Calculated properties

Crystal & Symmetry & System & Method & Remark & Result \\
\hline
Sb2S3 & - & sheet & DFT-LDA & - & ionization potential 5.58 eV \\
trigonal InSiCN & P3m1, #156 & - & rMGGAC & - & mean electron mass 0.25 electron masses \\
non-crystalline (Y2O3)0.298(HfO2)0.473(Al2O3)0.229 & - & - & r2SCAN+rVV10 & a learned potential made the glass; this method failed its lab check; its conductivities tend to be low & Allen-Feldman thermal conductivity (100 K) 0.414 W/(m K); Allen-Feldman thermal conductivity (150 K) 0.584 W/(m K); Allen-Feldman thermal conductivity (200 K) 0.710 W/(m K); Allen-Feldman thermal conductivity (250 K) 0.800 W/(m K); Allen-Feldman thermal conductivity (400 K) 0.945 W/(m K); Allen-Feldman thermal conductivity (500 K) 0.990 W/(m K) \\
Pb3Sn2HgTe6 & Pm & - & r2SCAN+rVV10 & doubtful: the cells may differ in a second way, such as a distortion that only some of them made, so their differences needn't come from the stated change & density of states within about 0.4 eV of the Fermi level 0.175 states/eV per atom \\
monoclinic AgYBaTe3 & C2/m, #12 & - & HSE & - & calculated band gap 1.18 eV \\
Ge3Si & P-4m2 & interstitial C & the study of a defect (r2SCAN, against HSE06's band edges) & - & defect's formation energy in mid-gap, under the growth that favours it 4.44 eV \\
cubic PdCa6O8 & Fm-3m, #225 & - & r²SCAN & - & static permittivity 11.0 \\
NiAgCu2Al6 & P3m1 & - & PET-OMat-S (machine-learned potential) & - & shear modulus (Hill average) 51.76 GPa; Young's modulus (Hill average) 133.4 GPa; elastic constant C11 173.9 GPa; elastic constant C12 81.62 GPa; elastic constant C13 53.81 GPa; elastic constant C33 221.3 GPa \\
YLa2Al2 & Cmmm & - & GGA-PBEsol & - & longitudinal speed of sound in a polycrystal 3.757 km/s; transverse speed of sound in a polycrystal 2.005 km/s; elastic Debye temperature 216.7 K \\
tetragonal B7N4As3 & I-4m2, #119 & - & HSEsol & - & calculated band gap 0.75 eV \\
Ba3ZnTa2O9 & P-3m1 & (0001) surface & r²SCAN & - & surface energy 1.00 J/m² \\
trigonal TiMgTeO6 & P-31c, #163 & - & r²SCAN & - & gap slope with pressure 5.1 meV/GPa; calculated gap slope with log volume -0.62 eV; calculated least direct gap slope with log volume -0.76 eV; hydrostatic bulk modulus 121 GPa \\
tetragonal ZnRhNb & I4mm, #107 & - & r²SCAN & - & resistivity times mean free path, ρλ (in the basal plane) 15.88 10⁻¹⁶ Ω m²; resistivity times mean free path, ρλ (along c) 14.64 10⁻¹⁶ Ω m² \\
orthorhombic In2NiBa & Cmcm, #63 & - & r²SCAN & - & states at the Fermi level per eV per atom of its element (Ba 5d) 0.45; states at the Fermi level per eV per atom of its element (Ni 3d) 0.52; states at the Fermi level per eV per atom of its element (In 5s) 0.043; states at the Fermi level per eV per atom of its element (In 5p) 0.46 \\
monoclinic V2Fe2O7 & C2/c, #15 & - & GGA-PBEsol & - & volume 13.2 Å³ per atom \\
tetragonal Ga4Au3IrSr2 & P-4m2, #115 & - & r²SCAN & - & resistivity times mean free path along worst axis 127 ×10⁻¹⁶ Ω m² \\